First-principles data

compound  space group  functional  result  experiment
hexagonal gadolinium hydroxide  -  r2SCAN  theoretical density 5.51 g/cc; decomposition energy ΔEd (compound minus competing phases) -28 meV per atom; cohesive energy per atom 4.86 eV per atom  density = 5.56 g/cm³
Hg3ZnSe4  I-42m  r2SCAN+rVV10  theoretical density 7.51 g/cc; decomposition energy ΔEd (compound minus competing phases) 24 meV per atom; cohesive energy per atom 2.21 eV per atom  -
Sb1 Te1 U1  No. 129  PBE  theoretical density 9.49 g/cc; decomposition energy ΔEd (compound minus competing phases) -84 meV per atom; cohesive energy per atom 4.35 eV per atom; DOS at EF 1.45 per eV per atom  -
S4 Si1 Sr2  No. 4  r2SCAN  theoretical density 3.09 g/cc; decomposition energy ΔEd (compound minus competing phases) 42 meV per atom; cohesive energy per atom 4.64 eV per atom  S4 Si1 Sr2 (monoclinic, P21/m): density = 3.23 g/cm³ (X-ray density)
silver copper thorium telluride AgCuThTe3  No. 63  r2SCAN+rVV10  theoretical density 8.26 g/cc; decomposition energy ΔEd (compound minus competing phases) 69 meV per atom; cohesive energy per atom 4.23 eV per atom  -
actinium gallium rhodium oxide Ac2GaRhO6  No. 148  r2SCAN  theoretical density 9.48 g/cc; decomposition energy ΔEd (compound minus competing phases) 0 meV per atom; cohesive energy per atom 5.90 eV per atom  -
LuFeCo  Imma  r2SCAN  theoretical density 10.52 g/cc; decomposition energy ΔEd (compound minus competing phases) -24 meV per atom; cohesive energy per atom 4.76 eV per atom; DOS at EF 0.49 per eV per atom  -
sodium lutetium iodide Na3LuI6  No. 5  r2SCAN+rVV10  theoretical density 4.53 g/cc; decomposition energy ΔEd (compound minus competing phases) 12 meV per atom; cohesive energy per atom 3.16 eV per atom  -
Ca1 Po4 Rb2 Sn1  No. 10  r2SCAN+rVV10  theoretical density 6.12 g/cc; decomposition energy ΔEd (compound minus competing phases) 120 meV per atom; cohesive energy per atom 2.95 eV per atom; DOS at EF 0.27 per eV per atom  -
CrPdAu3 intermetallic  No. 63  r2SCAN  theoretical density 15.18 g/cc; decomposition energy ΔEd (compound minus competing phases) 8 meV per atom; cohesive energy per atom 3.69 eV per atom; DOS at EF 0.44 per eV per atom  -
lutetium nickel germanide Lu3Ni2Ge3  No. 63  r2SCAN  theoretical density 10.05 g/cc; decomposition energy ΔEd (compound minus competing phases) -9 meV per atom; cohesive energy per atom 5.09 eV per atom; DOS at EF 0.29 per eV per atom  -
PdPb2 intermetallic  No. 140  PBEsol  theoretical density 12.58 g/cc; DOS at EF 0.50 per eV per atom  -
ZrCl3 (zirconium trichloride)  No. 2  r2SCAN+rVV10  theoretical density 3.31 g/cc; decomposition energy ΔEd (compound minus competing phases) 22 meV per atom  ZrCl3 (phase not stated): density = 3.05 g/cm³
iridium aluminum silicide Ir3Al4Si3  No. 229  PBE  theoretical density 7.90 g/cc; decomposition energy ΔEd (compound minus competing phases) 155 meV per atom; cohesive energy per atom 5.43 eV per atom; DOS at EF 0.49 per eV per atom  -
Cs1 I1 K2 O1  No. 194  r2SCAN+rVV10  theoretical density 3.66 g/cc; cohesive energy per atom 2.83 eV per atom  -
TlPO4 (thallium(III) phosphate)  No. 63  r2SCAN+rVV10  theoretical density 6.44 g/cc; decomposition energy ΔEd (compound minus competing phases) -34 meV per atom; cohesive energy per atom 4.69 eV per atom  -